Simulation summary

Formula, Symmetry, Theory, Result
orthorhombic Ge2 Sc1 Se6 V1, F222, r2SCAN+rVV10, unit cell volume 1914 Å³; number of formula units Z 8
Cu3Au-type TiPt3, -, HISS+SOC, cell volume V 59.04 Å³; number of formula units Z 1; volume per atom 14.76 Å³
rhombohedral Hg5 Mg1 Se6, R32, PBEsol, "unit-cell volume (hexagonal axes, Z = 3) 1009 Å³"
cubic Al8 Co3 Ni1, Pm-3m, PBEsol, unit cell volume (12 atoms) 176.8 Å³
orthorhombic ordered Mg0.5Zn0.5O, Pnma, r2SCAN, volume of the conventional unit cell (16 atoms) 165.0 Å³
orthorhombic Nb2 Sn1 V1, Ama2, PBE, cell volume 283.4 Å³; number of atoms in the cell 16; volume per atom 17.72 Å³
Zr3V3N4, R32, SG4, "volume of the unit cell (hexagonal axes, Z = 3) 352.7 Å³"
barite (BaSO4), -, MACE-MPA-0 (machine-learned potential), cell volume (Z = 4) 365.4 Å³